* Sr2TaMoO6 (P21/c, no. 14): r²SCAN+U strontium electric field gradient (Vzz) -3.86 ×10²¹ V/m², ηQ(Sr) 0.85, Sr quadrupolar coupling magnitude 28.5 MHz, highest Sr NQR frequency 4.45 MHz, tantalum electric field gradient (Vzz) 1.55 ×10²¹ V/m², ηQ(Ta) 0.66
* a-ZnAlSnOx (Zn:Al:Sn = 74:18:8): r²SCAN+rVV10 (remark: a learned potential made the glass) mass per unit volume 5.07 g cm⁻³
* Mg2ZnS3 (Cc, no. 9), at 300 kelvin: r²SCAN phononic part of the thermal conductivity for heat flow along the crystallographic a axis 14 W/(m·K), lattice thermal conductivity κl in the b direction 12 W/(m·K), lattice thermal conductivity along the c axis 14 W/(m·K)
* MoBe2C2 (P-3m1, no. 164): r²SCAN, from the optical spectrum free-carrier plasma frequency ωp 4.00 eV
* Fe2PtNiN (P4/mmm, no. 123): rVV10 orbital magnetic moment of the most magnetic element 0.045 Bohr magnetons, Poisson's ratio νH in the Hill approximation 0.327, longitudinal wave speed cL in a polycrystal 5.388 km s⁻¹, polycrystalline transverse sound velocity 2.730 km s⁻¹, Debye temperature ΘD from the average sound velocity 402.7 K
* ZrZnSi (P-6m2, no. 187): r²SCAN shortest Zn–Si bond length 2.29 Å, shortest Zr–Zn bond length 2.93 Å
* ordered Sn0.5Si0.5O2 (P312, no. 149), (0001) biaxial strain, ε∥ = +3%, ε⊥ = 0: r²SCAN electron effective mass m* 0.67 mₑ
* colquiriite LiCaAlF6: SCAN a-axis lattice constant 4.969 Å, unit cell dimension c 9.622 Å; vs experimental value: a = 4.996, c = 9.636 Å (LiCaAlF6 type)
* SrMgZn2O4 (I-42m, no. 121): r²SCAN convex hull distance ΔE_hull 118 meV per atom, cohesive energy 4.42 eV/atom, theoretical density 5.02 g cm⁻³
* Ba3CrU2S9 (P-3m1, no. 164): r²SCAN+rVV10 total magnetic moment per atom 0.40 μ_B/atom
* ZnAlSbTe (R3m, no. 160): HSE calculated minimum direct band gap 2.00 eV, theoretical density 4.86 g cm⁻³, energy relative to competing phases 11 meV per atom
* VFe2Zn (Fm-3m, no. 225): r²SCAN wavelength of the reflectance dip 410 nm, reflectance at the dip minimum 50 %
* SrCu4S3 (Cmcm, no. 63), (0 1 0)-oriented surface, top layer Sr, then 2 S: r²SCAN E_surf 0.44 J/m^2
* La5P4S (Immm, no. 71): r²SCAN+rVV10 volume 27.2 A^3/atom
* beta-Mn-type Pd3Ag2S, (1 1 1)-oriented surface, top layer S (out of Pd3S), then 3 Pd and, on the other side, top layer 3 Ag, then Ag, 3 Pd (out of Pd3S) and Ag: r²SCAN surface energy γ̄ (mean of top and bottom surfaces) 0.96 J/m^2, tensile surface stress averaged over both faces and all in-plane directions 1.5 N/m
* MgFeCrO4 (P4122, no. 91): r²SCAN+U and HSE06 high-frequency dielectric constant 4.19, ε_ionic 7.05, real part of the refractive index 2.05, birefringence 0.001, below-bandgap Fresnel reflectance 0.118, high-frequency polarizability α∞ 9.13 Å³ per formula unit
* TbRu4Au (F-43m, no. 216): SevenNet-0 (machine-learned potential) lowest q = 0 optical phonon frequency ν_opt (minus sign if imaginary) -29.15 cm^-1
* CsGeSb (P63mc, no. 186), cell parameters taken from CsSnSb: MACE-MPA-0 (machine-learned potential) bulk modulus 7 GPa
* ordered Sr0.25Ca0.75Au (P4/mmm, no. 123), neutral Ca antisite on the Au site (CaAu), periodic cell with 32 atoms: r²SCAN density of electronic states g(E) within roughly 0.4 eV on either side of the Fermi level 0.626 states/eV per atom
* YbCN3H3 (P63/m): r²SCAN hydrogen electric field gradient (Vzz) 3.70 ×10²¹ V/m², ηQ(H) 0.12, H quadrupolar coupling magnitude 0.256 MHz, highest H NQR frequency 0.200 MHz
* AgCuAl2Te4 (I-4, no. 82), (1 0 1)-oriented surface, top layer Te, then Al, from the bulk band edges: r²SCAN+rVV10 CBM depth below vacuum 3.59 eV
* Mn2CoPb (Imm2, no. 44): PBEsol+DMFT at 600 K with a fixed double counting smaller of the magnetic-ion shares of the valence and conduction band edge states in DMFT, taken as 0 when no gap exists or a wide band sets it 0.00 %, site-averaged persistent magnetic moment μ_Mn in DMFT 3.53 Bohr magnetons
* Ba3(VO)2(PO4)4 (P-1, no. 2), O self-interstitial (O_i): HSE (2+/+) thermodynamic transition level above the valence band edge 0.35 eV, (2+/+) thermodynamic transition level below the conduction band edge 2.87 eV, (+/0) thermodynamic transition level above the valence band edge 1.42 eV, donor ionization energy (+/0) 1.80 eV, (0/2-) thermodynamic transition level above the valence band edge 2.36 eV, (0/2-) thermodynamic transition level below the conduction band edge 0.85 eV
* tetragonal NbP(001)/orthorhombic PdSi(101) interface: r²SCAN+rVV10 d_min (film–substrate) 2.45 Å